Simulation summary

Ta2V2WCr [P4mm, #99] by hybrid DFT (HSE06) -> frequency of the lowest Γ-point optical mode (negative values denote imaginary frequencies) -34.98 cm-1
Ni2H [P-3m1], (10-11) surface, 9.6 Å film by HSE12s -> net magnetic moment μ 0.62 μB/atom